{"formula": "Au4In2SnSb", "sg": "Fmmm", "xc": "r2SCAN meta-GGA", "unit cell volume [Å³]": 734.7, "number of atoms in the cell": 32}
{"formula": "ScBi3Se2Te4", "sg": "Pm, No. 6", "xc": "rVV10", "cell volume [Å³]": 328.0, "number of formula units Z": 1}
{"formula": "intermetallic BaCaAu2Ag2", "sg": "P-3m1, No. 164", "xc": "mBEEF", "cell volume (6 atoms) [Å³]": 157.0}
{"formula": "intermetallic RbSrBi", "sg": "P4/nmm, No. 129", "xc": "HSE06 hybrid DFT", "unit cell volume [Å³]": 289.0, "number of formula units Z": 2, "volume per atom [Å³]": 48.17}
{"formula": "intermetallic Ru2Be", "sg": "I4/mmm, No. 139", "xc": "r2SCAN meta-GGA", "unit cell volume [Å³]": 69.54, "number of formula units Z": 2}
{"formula": "CsK2H6N3", "sg": "Cm", "xc": "PET-OMat-S (machine-learned potential)", "unit cell volume (Z = 2) [Å³]": 391.5, "volume per atom [Å³]": 16.31}
{"formula": "Mn2Bi", "sg": "P4/nmm", "xc": "AM05", "remark": "not the ground state", "unit cell volume (6 atoms) [Å³]": 101.8}
{"formula": "cabriite (Pd2CuSn)", "xc": "GGA-PBEsol", "cell volume V (16 atoms) [Å³]": 241.6, "volume per atom [Å³]": 15.10}
{"formula": "TaNbGa", "sg": "Fmm2", "xc": "GGA-PBEsol", "cell volume V [Å³]": 200.6, "number of formula units Z": 4}
{"formula": "niccolite (NiAs)", "xc": "PET-OMAD-S (machine-learned potential)", "volume of the conventional unit cell [Å³]": 55.89, "number of formula units Z": 2}
{"formula": "MgSc2O4", "sg": "Fd-3m", "xc": "r²SCAN+U+rVV10", "cell volume V (Z = 8) [Å³]": 664.7}
{"formula": "AlB3Sb4", "sg": "P-43m", "xc": "CHGNet 0.3.0 (machine-learned potential)", "cell volume V [Å³]": 167.8, "number of atoms in the cell": 8}
{"formula": "lanthanum silver silicide La2AgSi", "sg": "Fm-3m, No. 225", "xc": "HSE06 hybrid DFT", "cell volume [Å³]": 424.8, "number of formula units Z": 4, "volume per atom [Å³]": 26.55}
{"formula": "GeSi4C4Sn", "sg": "Imm2, No. 44", "xc": "GFN1-xTB (tight binding)", "conventional cell volume [Å³]": 264.6, "number of atoms in the cell": 20}
{"formula": "Hg3Zn2S2Te3", "sg": "Imm2", "xc": "BEEF-vdW", "unit cell volume [Å³]": 608.2, "number of formula units Z": 2}
{"formula": "intermetallic WCu3", "sg": "Fm-3m, No. 225", "xc": "PET-OMat-S (machine-learned potential)", "volume of the conventional unit cell (16 atoms) [Å³]": 205.8}
{"formula": "niobium silicide Nb2Si", "sg": "Pnma, No. 62", "xc": "r2SCAN meta-GGA", "unit cell volume [Å³]": 198.0, "number of formula units Z": 4}
{"formula": "silver cobalt iodide AgCoI4", "sg": "C2, No. 5", "xc": "PET-OMat-S (machine-learned potential)", "conventional cell volume (Z = 2) [Å³]": 488.7}
{"formula": "intermetallic Nb4W2Mo3", "sg": "P-3m1, No. 164", "xc": "PET-OMAD-S (machine-learned potential)", "unit-cell volume (Z = 1) [Å³]": 146.9}
{"formula": "rubidium copper iodide Rb5CuI4", "sg": "I4/mmm, No. 139", "xc": "r²SCAN+rVV10", "cell volume V (Z = 2) [Å³]": 955.2}
{"formula": "indium gallium aluminum nitride InGaAl2N4", "sg": "I-4, No. 82", "xc": "r2SCAN meta-GGA", "volume of the conventional unit cell [Å³]": 188.7, "number of atoms in the cell": 16}
{"formula": "lithium bismuth indium sulfide Li2BiInS4", "sg": "C2/c, No. 15", "xc": "r2SCAN meta-GGA", "unit cell volume [Å³]": 650.6, "number of atoms in the cell": 32}
{"formula": "silver tantalum nitride AgTaN2", "sg": "R-3m, No. 166", "xc": "GGA-PBEsol", "volume of the unit cell (hexagonal axes) [Å³]": 148.0, "number of formula units Z": 3, "volume per atom [Å³]": 12.33}
{"formula": "SnSi4C5", "sg": "Cm, No. 8", "xc": "GGA-PBE", "volume of the unit cell [Å³]": 230.0, "number of atoms in the cell": 20, "volume per atom [Å³]": 11.50}